Calculated properties

| formula | space group | method | calculated least direct gap [eV] | calculated band gap with spin-orbit coupling [eV] |
|---|---|---|---|---|
| PbMnCr₂O₈ | C2/m, no. 12 | HSE06 hybrid DFT | 2.22 | 2.19 |